With r²SCAN, we obtain for Ti6SiTe2 (#189) an interband ε2 (0.5 eV) of 61, an interband ε2 (0.75 eV) of 39, an interband ε2 (1 eV) of 38, an interband ε2 (1.25 eV) of 38, an interband ε2 (1.5 eV) of 35 and an interband ε2 (2 eV) of 21.
Calculations on CdAc2O4 (#139) with sX-LDA yield a theoretical smallest direct gap of 4.199 eV.
With a dielectric-dependent hybrid + spin-orbit coupling, we obtain for the junction between CaSnO3 and PbSnxTi1−xO3 (x = 0.25), pseudomorphic on SrTiO3(001) a hole barrier from the first layer into the second of -1.84 eV, a theoretical first layer's gap of 5.19 eV and a theoretical second layer's gap of 2.54 eV.
With r²SCAN+rVV10, we obtain for Cs5H3At2 (C2/m) an energy above hull of 37 meV/atom, a density of 4.23 g/cm³ and a formation energy with spin-orbit coupling of -0.745 eV/atom.